DFT results

## Ga₁₂In₁₁P₂₃Sn₂ (P3m1)
HSE06 hybrid DFT results
unit cell volume: 1122 Å³
number of formula units Z: 1

## Hf3W3Ti2C4 (P3m1)
DFT (PBEsol) results
volume of the unit cell: 164.7 Å³
number of formula units Z: 1

## HfAu (P4/mmm)
SCAN results
volume of the unit cell: 36.81 Å³
number of atoms in the cell: 2

## Al₂GaN₄Sc (R3m)
DFT (PBEsol) results
cell volume (hexagonal axes): 223.5 Å³
number of formula units Z: 3

## ZnCoSi2O6 (C2/c)
r2SCAN+U results
volume of the unit cell (40 atoms): 441.2 Å³
volume per atom: 11.03 Å³

## HfZr3O8 (P-4m2)
DFT (PBEsol) results
conventional cell volume: 132.2 Å³
number of formula units Z: 1
volume per atom: 11.02 Å³

## Cd₂Mg₃Se₃Te₃Zn (Cm)
PET-MAD-S 1.6 (machine-learned potential) results
volume of the unit cell (24 atoms): 712.1 Å³

## CrO₁₂P₃SrTi (R3c)
r2SCAN+U results
volume of the unit cell (hexagonal axes): 1403 Å³
number of formula units Z: 6

## AgGaScZn (F4̄3m)
r2SCAN meta-GGA results
volume of the unit cell: 269.9 Å³
number of formula units Z: 4

## oxide argyrodite BrLi₆O₅P
MACE-MPA-0 (machine-learned potential) results
volume of the unit cell (Z = 4): 595.7 Å³
volume per atom: 11.46 Å³

## BaO₉Sr₂Ta₃ (Cmmm)
MACE-MPA-0 (machine-learned potential) results
unit-cell volume (30 atoms): 408.8 Å³

## B₄CrTm (Pbam)
r2SCAN meta-GGA results
cell volume V: 229.2 Å³
number of atoms in the cell: 24

## ScYZr₂ (Amm2)
r2SCAN meta-GGA results
cell volume V: 206.6 Å³
number of atoms in the cell: 8
volume per atom: 25.82 Å³

## barium cyanamide (BaCN₂) (R3̄m)
DFT-LDA results
volume of the unit cell (hexagonal axes): 232.6 Å³
number of atoms in the cell: 12

## Cu₂In₂SSe₂Te (C2)
PET-MAD-S 1.6 (machine-learned potential) results
volume of the unit cell: 399.5 Å³
number of atoms in the cell: 16
volume per atom: 24.97 Å³

## Si (Ia-3)
DFT (PBEsol) results
unit cell volume (16 atoms): 291.4 Å³
volume per atom: 18.21 Å³

## CuLaS₂ (P3m1)
r2SCAN+SOC results
cell volume V: 91.01 Å³
number of atoms in the cell: 4

## AlMo₂ (P6₃/mmc)
HSE06 hybrid DFT results
volume of the unit cell: 90.32 Å³
number of formula units Z: 2
volume per atom: 15.05 Å³

## Cl₂MnO₂Pb₂ (C2/m)
r2SCAN+U+rVV10 results
cell volume: 286.3 Å³
number of atoms in the cell: 14

## AgNi3O2F6 (P-3m1)
r2SCAN meta-GGA results
unit-cell volume: 151.7 Å³
number of formula units Z: 1
volume per atom: 12.64 Å³

## Ta5Mo (Cmmm)
r2SCAN+SOC results
unit cell volume (12 atoms): 210.6 Å³

## HfSe₄Sn (P4̄2c)
DFT (PBEsol) results
unit-cell volume: 360.4 Å³
number of formula units Z: 2
volume per atom: 30.03 Å³

## KSbSe₂ (P1̄)
B3LYP results
unit cell volume: 576.6 Å³
number of atoms in the cell: 16
volume per atom: 36.04 Å³

## B₁₂Ga₃IK₃S₁₂Sm (P6₃22)
revTPSS results
unit-cell volume: 1358 Å³
number of atoms in the cell: 64

## GaTmZn (P6₃/mmc)
r2SCAN meta-GGA results
cell volume V (6 atoms): 114.9 Å³

## hafnium tritelluride (HfTe₃) (P2₁/m)
r2SCAN+D4 results
unit cell volume (Z = 2): 236.0 Å³
volume per atom: 29.50 Å³

## Cs2HfCl4Br2 (I4/mmm)
HSE06 hybrid DFT results
unit-cell volume (18 atoms): 638.8 Å³
volume per atom: 35.49 Å³

## AlInSc₂ (Fm3̄m)
DFT-LDA results
volume of the conventional unit cell: 312.9 Å³
number of formula units Z: 4

## Y3InIr4O14 (R-3m)
SevenNet-l3i5 (machine-learned potential) results
unit cell volume (hexagonal axes, Z = 3): 802.9 Å³
volume per atom: 12.16 Å³

## Cl₄O₂Rb₂Ru (I4/mmm)
AM05 results
unit-cell volume: 480.2 Å³
number of atoms in the cell: 18
volume per atom: 26.68 Å³

## Rb4CuZn3F12 (I4/mmm)
r2SCAN+U results
unit-cell volume: 554.8 Å³
number of atoms in the cell: 40
volume per atom: 13.87 Å³

## La₆NV (P4/nmm)
r2SCAN meta-GGA results
unit cell volume: 498.7 Å³
number of formula units Z: 2